DFT results

F$_{3}$MgNa in P2$_{1}$3, cubic | r²SCAN | crystal density: 2.93 g/cc | decomposition energy (negative if stable): 62 meV per atom | atomization energy per atom: 4.54 eV/atom [observed: F3MgNa (neighborite, perovskite type, Pcmn, Pnma): density = 3.058 g/cm³ (X-ray density)]
NTi$_{8}$ in P$\bar{3}$m1, trigonal | GGA-PBE | crystal density: 4.60 g/cc | decomposition energy (negative if stable): 14 meV per atom | atomization energy per atom: 5.71 eV/atom | electronic DOS g(E$_{F}$): 0.71 per eV per atom
MnNa$_{3}$O$_{4}$ in Pmn2$_{1}$, orthorhombic | r²SCAN+rVV10 | crystal density: 2.72 g/cc | decomposition energy (negative if stable): -31 meV per atom | atomization energy per atom: 4.15 eV/atom
V6OsSi in Pm-3 | r²SCAN | crystal density: 8.28 g/cc | decomposition energy (negative if stable): 28 meV per atom | atomization energy per atom: 5.54 eV/atom | electronic DOS g(E$_{F}$): 0.72 per eV per atom